Computed values

With r²SCAN, we obtain for IrSr4Ge [C2/c] an EFG tensor eigenvalue V_zz for Ge of 8.06 ×10²¹ V/m², an asymmetry parameter η of the Ge EFG tensor of 0.30, an abs(C_Q) for Ge of 38.2 MHz and a Ge NQR frequency ν_NQR (highest line) of 6.32 MHz.
With r²SCAN with spin–orbit coupling, we obtain for CrWMoO6 [P-31c] a spin part of the magnetisation of 0.70 T.
Calculations on F incorporated on the O sublattice in yttrium orthocobaltite (YCoO3) [Pnma] (8d site (0.2, 0.55, 0.69)) with r²SCAN with HSE06 band edges yield a no. of unpaired electrons for defect charge +1 of 0.00 and a no. of unpaired electrons for defect charge 0 of 1.
With PET-OMat-S (machine-learned potential), we obtain for Al7As5Sb2 [I-4m2] a G_VRH of 35.67 GPa, an E_Hill of 89.64 GPa, a C11 of 115.8 GPa, a C12 of 23.47 GPa, a C13 of 44.87 GPa and a C33 of 93.69 GPa.
Calculations on CaPdP2O8 [P-3] with r²SCAN yield a K/μ of 1.77, a longitudinal elastic wave velocity (v_l) of 5.59 km s⁻¹, a shear sound velocity of 3.17 km s⁻¹, a Debye velocity of 3.53 km s⁻¹, a characteristic Debye temperature Θ of 466 K and a κ_ph,min of 1.3 W/(m·K).
With r²SCAN+U, we obtain for NiPb2F6 [I4/mmm] a total magnetic moment per atom of 0.00 μ_B/atom.
Calculations on a PNF2(010) slab [Cmc2_1] (top layer 2 F, then P, from the bulk band edges) with HSE yield a surface electron affinity (EA) of 1.07 eV.
Calculations on AlCa2O3Br [P4/nmm] with r²SCAN+rVV10 yield a theoretical band gap of 4.56 eV.
Calculations on La2Ni4AgGe3 [P-4m2] with r²SCAN yield a reflectivity (450 nm) of 43 %, a reflectivity (550 nm) of 52 %, a reflectivity (633 nm) of 56 % and a reflectivity (650 nm) of 55 %.
Calculations on C18H16CoN14O2 [P-1] with HSE yield a theoretical direct gap E_g^dir of 3.96 eV.
With r²SCAN+rVV10, we obtain for SnPb2SrTeSe2S [Pmmm] an average volume per atom of 29.7 Å3/atom.
Calculations on holes in Cu3NbSeS3 [R3m] with r²SCAN with spin–orbit coupling yield a Seebeck coefficient (1e+18 cm⁻³ doping, 900 K) of 748 μV/K, a Seebeck coefficient (1e+19 cm⁻³ doping, 900 K) of 550 μV/K, a Seebeck coefficient (1e+20 cm⁻³ doping, 900 K) of 354 μV/K and a Seebeck coefficient (1e+21 cm⁻³ doping, 900 K) of 172 μV/K.
With r²SCAN, we obtain for Bi2CaO6 [P4_2/mnm] (at T = 600 K) a frequency ω at which the normalized cumulative κ_L reaches 50% of 55 1/cm and a frequency ω at which the normalized cumulative κ_L reaches 90% of 164 1/cm.
With HSE, we obtain for Al8Pt3Ni [Pm-3m] a softest optical mode frequency at q = 0 (negative if unstable) of 107.6 1/cm.
Calculations on Y2SnAlC [P4/mmm] with HSE yield a N(E) within ~0.2 eV of E_F of 0.401 states/eV per atom.
Calculations on Nb2Ta2BaO6 [P4/mmm] with r²SCAN yield a K_0 of 217 GPa.
Calculations on Y2FeNiC [P4/mmm] with r²SCAN yield a largest sphere-integrated spin magnetisation of 1.89 μ_B.
With r²SCAN, we obtain for orthorhombic bismuth orthotantalate an electron Fröhlich coupling constant of 2.56, a polaronic binding energy of a conduction electron of 171 meV, an α_h of 4.42 and a binding energy of the hole polaron of 302 meV.
With r²SCAN, we obtain for a neutral O vacancy in CaSn2O5 [P-1] (site 2i at 0.3 0.37 0.65, O-rich) a formation energy E_f of 3.57 eV.
With r²SCAN, we obtain for Ag2Sb2MnS6 [C2/m] a cell parameter a of 6.542 angstrom, a unit-cell edge length b of 11.25 angstrom, a lattice constant c of 6.721 angstrom, a density of 5.057 g cm⁻³, a nearest-neighbor distance averaged over all atoms of 2.598 angstrom and a β (conventional cell) of 110.2 °.
Calculations on PdRh3Ca2 [R-3m] with r²SCAN yield a N(E) within ~0.2 eV of E_F of 0.813 states/eV per atom.
With r²SCAN, we obtain for Ag2MnSnS4 [I-4] a hole effective mass m_h* in the (001) plane of 1.7 m_0 and a hole effective mass along the c axis of 5.0 m_0.
Calculations on F on Se's site in Cd4SeS3 [Pmn21] with r²SCAN+rVV10 with HSE06 band edges yield an ε(1−/1+) − E_v of 1.92 eV and an E_c − ε(1−/1+) of 0.13 eV.
With r²SCAN+U, we obtain for V2AgO5 [Pnma] an average volume per atom of 13.8 Å3/atom.
Calculations on GaSnBrCl4 [C2/m] with r²SCAN+rVV10 yield an E_form of -1.21 eV/atom.
Calculations on F incorporated on the S sublattice in wurtzite-stannite CZGS [Pmn2_1] (2a site at x = 0, y = 0.34, z = 0.87, growth conditions giving the lowest defect formation energy) with r²SCAN with HSE06 band edges yield a defect formation energy at mid-gap of 1.57 eV.
Calculations on In3As2P [Imm2] with r²SCAN+rVV10 yield a total magnetic moment per atom of 0.00 μ_B/atom.
With r²SCAN, we obtain for GaIrSr4 [C2/c] a theoretical band gap of 0.00 eV.
With r²SCAN, we obtain for Ga2MgCa8 [Immm] a volume dependence of the magnetic moment, ∂ln m/∂ln V of -2.05 and a bulk modulus under hydrostatic loading of 22.8 GPa.
Calculations on TiInNiS3 [P2_1/m] with r²SCAN yield an abs(C_Q) for In of 62.6 MHz, an In NQR frequency ν_NQR (highest line) of 10.0 MHz, an EFG tensor eigenvalue V_zz for Ti of -2.72 ×10²¹ V/m², an asymmetry parameter η of the Ti EFG tensor of 0.32, an abs(C_Q) for Ti of 16.3 MHz and a Ti NQR frequency ν_NQR (highest line) of 3.45 MHz.
Calculations on amorphous Co–Cr–B–P (72 at.% Co, 5 at.% Cr, 12 at.% B and 11 at.% P) with r²SCAN (remark: a learned potential made the glass) yield a density of 8.01 g cm⁻³.
With GGA-PBEsol, we obtain for a Bi2MgBa2(110) slab [Cmc2_1] (slab thickness = 4.8 Å) a surface electron affinity (EA) of 2.32 eV.